Calculated properties

According to r2SCAN, Co5Pt4 in P4/mmm has a largest atomic moment of 2.20 μB, a magnetisation of 1.15 T, a size of the spin polarisation at Fermi level of 60 % and a lead of parallel spins over the best other order of 52 meV per magnetic atom.
At the SCAN level, RuTcO4 in No. 113 shows a largest atomic moment of 1.47 μB and a magnetisation of 0.00 T.
At the r2SCAN+U level, LiCr2Mo3O12 in No. 2 shows a largest atomic moment of 2.42 μB, a magnetisation of 0.00 T and a lead of parallel spins over the best other order of -25 meV per magnetic atom.
According to r2SCAN, Li2VO2 in P-3m1 has a largest atomic moment of 2.15 μB, a magnetisation of 0.00 T and a lead of parallel spins over the best other order of -219 meV per magnetic atom.